Crystal  Symmetry  Method  Unit cell volume [Å³]  Number of atoms in the cell
GaCl3  P-1  DFT (LDA)  210.2  8